Simulation summary

At the DFT (PBEsol) level, tetragonal Hf<sub>2</sub>MoNbN<sub>4</sub> (I-4m2) shows a formation energy per atom of -1.3 eV per atom.